First-principles data

According to PBEsol, Ca₂SrTeN₄ (space group Pmn2₁, #31) has an optical transition energy (median) of 5.898 eV and a hole effective mass (harmonic mean over directions) of 1.812 m_e.
At the r2SCAN level, Ruddlesden–Popper Cd₂K₃F₇ shows an optical transition energy (median) of 14.56 eV.